{"compound": "SrCuPS4", "space_group": "I-4", "method": "r2SCAN+rVV10 and r2SCAN", "C11 [GPa]": 64.4, "C12 [GPa]": 27.4, "C13 [GPa]": 29.8, "C33 [GPa]": 34.1, "C44 [GPa]": 15.9, "C66 [GPa]": 10.8}
{"compound": "BaSnO₆H₆", "space_group": "P2₁/c", "method": "r²SCAN", "C46 [GPa]": 5.4}
{"compound": "Sc₄GeCAs", "space_group": "I4mm", "method": "r²SCAN", "C11 [GPa]": 220, "C12 [GPa]": 25.9, "C13 [GPa]": 42.2, "C33 [GPa]": 219, "C44 [GPa]": 45.0, "C66 [GPa]": 58.1}
{"compound": "VTeSe4", "space_group": "P-1", "method": "r2SCAN+rVV10", "C24 [GPa]": 2.8, "C25 [GPa]": -0.5, "C26 [GPa]": 7.7, "C34 [GPa]": 5.7, "C35 [GPa]": 2.9, "C36 [GPa]": -0.4}
{"compound": "GaCo₂SrN", "space_group": "Cmcm", "method": "r²SCAN", "C11 [GPa]": 153, "C12 [GPa]": 41.2, "C13 [GPa]": 84.3, "C22 [GPa]": 193, "C23 [GPa]": 45.8, "C33 [GPa]": 184}
{"compound": "GaSbO₄", "space_group": "Cmmm", "method": "r²SCAN", "C44 [GPa]": 120, "C55 [GPa]": 103, "C66 [GPa]": 52.1}
{"compound": "C₃₀H₂₄CoN₈O₁₀", "space_group": "P-1", "method": "r2SCAN+rVV10", "C45 [GPa]": -18.2, "C46 [GPa]": -17.2, "C56 [GPa]": 18.0}
{"compound": "C₂₂H₃₂N₄O₄", "space_group": "P-1", "method": "r2SCAN+rVV10", "C44 [GPa]": 7.9, "C55 [GPa]": 4.2, "C66 [GPa]": 5.3, "C14 [GPa]": -0.7, "C15 [GPa]": -0.4, "C16 [GPa]": -3.7}
{"compound": "C₂₀H₂₄Mo₂N₂O₈", "space_group": "P-1", "method": "r2SCAN+rVV10", "C44 [GPa]": 8.8, "C55 [GPa]": 15.9, "C66 [GPa]": 12.8, "C14 [GPa]": 4.5, "C15 [GPa]": -4.4, "C16 [GPa]": -6.9}
{"compound": "Sc6As2P3Se", "space_group": "C2/m", "method": "r²SCAN", "C11 [GPa]": 212, "C12 [GPa]": 38.6, "C13 [GPa]": 42.0, "C22 [GPa]": 184, "C23 [GPa]": 70.1, "C33 [GPa]": 179}
{"compound": "Pd₄CaSi₂", "space_group": "P4₂/mnm", "method": "r²SCAN", "C11 [GPa]": 180, "C12 [GPa]": 114, "C13 [GPa]": 124, "C33 [GPa]": 196, "C44 [GPa]": 63.0, "C66 [GPa]": 56.8}
{"compound": "Cs2Na2B10O17", "space_group": "C2/c", "method": "r²SCAN", "C11 [GPa]": 68.8, "C12 [GPa]": 6.0, "C13 [GPa]": 29.7, "C22 [GPa]": 128, "C23 [GPa]": 17.8, "C33 [GPa]": 86.0}